Simulation summary

[HSE12s] rhombohedral ZnSnAs2 (space group R3m, #160): cell volume V (hexagonal axes) = 306.5 Å³, number of formula units Z = 3
[rev-vdW-DF2] Mo2S3Se (space group C2/m): volume of the conventional unit cell = 445.2 Å³, number of atoms in the cell = 24
[HSE06] Cs2AgBr (space group R3m): unit-cell volume (hexagonal axes) = 649.4 Å³, number of formula units Z = 3
[BEEF-vdW] hexagonal Sc6IrTe2 (space group P-62m, #189): volume of the unit cell (Z = 1) = 201.0 Å³
[B3LYP] Nb3Au (space group Pm-3n): unit cell volume (8 atoms) = 146.5 Å³, volume per atom = 18.31 Å³
[WC] zinc-blende GaP (space group F-43m): unit cell volume = 161.4 Å³, number of formula units Z = 4
[r2SCAN] tetragonal Pb3Sn2ZnTe6 (space group P4mm, #99): cell volume V = 390.4 Å³, number of atoms in the cell = 12
[CHGNet 0.3.0 (machine-learned potential)] L12 ScPt3: unit cell volume (Z = 1) = 65.02 Å³
[SCAN] trigonal Pd3Si2 (space group P-3m1, #164): cell volume V (Z = 1) = 73.34 Å³, volume per atom = 14.67 Å³
[vdW-DF] rhombohedral AlCu (space group R-3m, #166): unit-cell volume (hexagonal axes) = 87.46 Å³, number of formula units Z = 3
[PBE] hexagonal Lu2ZrN2S2 (space group P-6m2, #187): cell volume = 127.3 Å³, number of atoms in the cell = 7
[MACE-MPA-0 (machine-learned potential)] Pb2SnHgTe4 (space group P4mm): conventional cell volume (8 atoms) = 267.1 Å³
[r2SCAN] VNi6Rh2 (space group C2/m): cell volume (Z = 2) = 207.7 Å³, volume per atom = 11.54 Å³
[r2SCAN] trigonal Bi2S3 (space group P31c, #159): unit cell volume (Z = 4) = 535.0 Å³
[r²SCAN+U] InV3O8 (space group C2): conventional cell volume = 609.6 Å³, number of atoms in the cell = 48, volume per atom = 12.70 Å³
[BLYP] trigonal SrNb2O6 (space group P-31m, #162): volume of the unit cell (Z = 1) = 136.6 Å³